{"compound": "tetragonal intermetallic Ni4AgAl5", "space_group": "No. 123", "method": "r2SCAN meta-GGA", "e-ph resistivity at room temperature (I ∥ ab) [uOhm cm]": 6.609, "ρ_ph(300 K) along c [uOhm cm]": 9.132, "electron-phonon coupling parameter": 0.285, "electron mean free path (EMFP) at room temperature [nm]": 16.86}